First-principles data

Y₂InN in P6₃/mmc, #194 by r2SCAN => states at the Fermi level per eV per atom of its element (Y 4d) 0.81, states at the Fermi level per eV per atom of its element (In 5s) 0.038, states at the Fermi level per eV per atom of its element (In 5p) 0.37, states at the Fermi level per eV per atom of its element (N 2p) 0.037
mertieite-II (Pd₈Sb₃) by r2SCAN => states at the Fermi level per eV per atom of its element (Pd 4d) 0.25, states at the Fermi level per eV per atom of its element (Sb 5s) 0.057, states at the Fermi level per eV per atom of its element (Sb 5p) 0.41
La₂ZnO₂ in I4/mmm, #139 by r2SCAN => states at the Fermi level per eV per atom of its element (La 5d) 0.61, states at the Fermi level per eV per atom of its element (La 4f) 0.14, states at the Fermi level per eV per atom of its element (Zn 3d) 0.003, states at the Fermi level per eV per atom of its element (O 2p) 0.085
LaIrGa in P-62m, #189 by r2SCAN => states at the Fermi level per eV per atom of its element (La 5d) 0.82, states at the Fermi level per eV per atom of its element (La 4f) 0.12, states at the Fermi level per eV per atom of its element (Ir 5d) 0.54, states at the Fermi level per eV per atom of its element (Ga 4s) 0.053, states at the Fermi level per eV per atom of its element (Ga 4p) 0.85
Cu14AgGa in Amm2 by r2SCAN => states at the Fermi level per eV per atom of its element (Cu 3d) 0.095, states at the Fermi level per eV per atom of its element (Ag 4d) 0.052, states at the Fermi level per eV per atom of its element (Ga 4s) 0.055, states at the Fermi level per eV per atom of its element (Ga 4p) 0.47
Y₂Cu₄InGa₃ in P-4m2, #115 by r2SCAN => states at the Fermi level per eV per atom of its element (Y 4d) 0.82, states at the Fermi level per eV per atom of its element (Cu 3d) 0.12, states at the Fermi level per eV per atom of its element (In 5s) 0.033, states at the Fermi level per eV per atom of its element (In 5p) 0.31, states at the Fermi level per eV per atom of its element (Ga 4s) 0.032, states at the Fermi level per eV per atom of its element (Ga 4p) 0.45
Sr₂Sb in I4/mmm, #139 by r²SCAN+rVV10 => states at the Fermi level per eV per atom of its element (Sr 4d) 0.27, states at the Fermi level per eV per atom of its element (Sb 5s) 0.006, states at the Fermi level per eV per atom of its element (Sb 5p) 0.046
MgAg4In in C2/m by r2SCAN => states at the Fermi level per eV per atom of its element (Ag 4d) 0.036, states at the Fermi level per eV per atom of its element (In 5s) 0.082, states at the Fermi level per eV per atom of its element (In 5p) 0.48
PtCuZn₃Sn₂ in P6₃/mmc, #194 by r2SCAN => states at the Fermi level per eV per atom of its element (Pt 5d) 0.18, states at the Fermi level per eV per atom of its element (Cu 3d) 0.068, states at the Fermi level per eV per atom of its element (Zn 3d) 0.006, states at the Fermi level per eV per atom of its element (Sn 5s) 0.085, states at the Fermi level per eV per atom of its element (Sn 5p) 0.31
La₂Mg₁₇Ru₄ in I-42m, #121 by r2SCAN => states at the Fermi level per eV per atom of its element (La 5d) 0.55, states at the Fermi level per eV per atom of its element (La 4f) 0.12, states at the Fermi level per eV per atom of its element (Ru 4d) 0.60
Mg₃Al₅ in P6₃/mmc, #194 by r2SCAN => states at the Fermi level per eV per atom of its element (Al 3p) 0.27
Pd₅CuAu₆ in Cmmm, #65 by r2SCAN => states at the Fermi level per eV per atom of its element (Pd 4d) 0.33, states at the Fermi level per eV per atom of its element (Cu 3d) 0.061, states at the Fermi level per eV per atom of its element (Au 5d) 0.13
Pd3In2Ga2 in Immm by r2SCAN => states at the Fermi level per eV per atom of its element (Pd 4d) 0.20, states at the Fermi level per eV per atom of its element (In 5s) 0.074, states at the Fermi level per eV per atom of its element (In 5p) 0.27, states at the Fermi level per eV per atom of its element (Ga 4s) 0.091, states at the Fermi level per eV per atom of its element (Ga 4p) 0.27
Ba₂Sc₂Si₂O in I4/mmm, #139 by r²SCAN+rVV10 => states at the Fermi level per eV per atom of its element (Ba 5d) 0.017, states at the Fermi level per eV per atom of its element (Sc 3d) 0.008, states at the Fermi level per eV per atom of its element (Si 3p) 0.021, states at the Fermi level per eV per atom of its element (O 2p) 0.002
Mg₅Rh₂ in R-3m, #166 by r2SCAN => states at the Fermi level per eV per atom of its element (Rh 4d) 0.20
Co₄CuGa₁₁ in P2/m, #10 by r2SCAN => states at the Fermi level per eV per atom of its element (Co 3d) 0.65, states at the Fermi level per eV per atom of its element (Cu 3d) 0.052, states at the Fermi level per eV per atom of its element (Ga 4s) 0.020, states at the Fermi level per eV per atom of its element (Ga 4p) 0.15
ZnMn₄S₈ in F-43m, #216 by r2SCAN => states at the Fermi level per eV per atom of its element (Zn 3d) 0.007, states at the Fermi level per eV per atom of its element (Mn 3d) 0.38, states at the Fermi level per eV per atom of its element (S 3p) 0.31
ScPdAg in Cmcm by r2SCAN => states at the Fermi level per eV per atom of its element (Sc 3d) 0.75, states at the Fermi level per eV per atom of its element (Pd 4d) 0.088, states at the Fermi level per eV per atom of its element (Ag 4d) 0.037
La₂Ag₂Sn in P4/mbm, #127 by r2SCAN => states at the Fermi level per eV per atom of its element (La 5d) 0.93, states at the Fermi level per eV per atom of its element (La 4f) 0.088, states at the Fermi level per eV per atom of its element (Ag 4d) 0.048, states at the Fermi level per eV per atom of its element (Sn 5s) 0.013, states at the Fermi level per eV per atom of its element (Sn 5p) 0.36
TiNiRhCu in Pmmm by r2SCAN => states at the Fermi level per eV per atom of its element (Ti 3d) 0.43, states at the Fermi level per eV per atom of its element (Ni 3d) 0.10, states at the Fermi level per eV per atom of its element (Rh 4d) 0.059, states at the Fermi level per eV per atom of its element (Cu 3d) 0.059
TiCrGeC in P-3m1, #164 by r2SCAN => states at the Fermi level per eV per atom of its element (Ti 3d) 0.61, states at the Fermi level per eV per atom of its element (Cr 3d) 0.59, states at the Fermi level per eV per atom of its element (Ge 4s) 0.012, states at the Fermi level per eV per atom of its element (Ge 4p) 0.19, states at the Fermi level per eV per atom of its element (C 2p) 0.039
Sr₃Ga₅ in Cmcm, #63 by r2SCAN => states at the Fermi level per eV per atom of its element (Sr 4d) 0.24, states at the Fermi level per eV per atom of its element (Ga 4s) 0.022, states at the Fermi level per eV per atom of its element (Ga 4p) 0.24
CuSbTe in C2/m by r²SCAN+rVV10 => states at the Fermi level per eV per atom of its element (Cu 3d) 0.052, states at the Fermi level per eV per atom of its element (Sb 5s) 0.011, states at the Fermi level per eV per atom of its element (Sb 5p) 0.078, states at the Fermi level per eV per atom of its element (Te 5s) 0.002, states at the Fermi level per eV per atom of its element (Te 5p) 0.12
Sr₃Ti₂NbO₉ in P-3m1, #164 by r²SCAN+U => states at the Fermi level per eV per atom of its element (Sr 4d) 0.029, states at the Fermi level per eV per atom of its element (Ti 3d) 0.97, states at the Fermi level per eV per atom of its element (Nb 4d) 0.89, states at the Fermi level per eV per atom of its element (O 2p) 0.024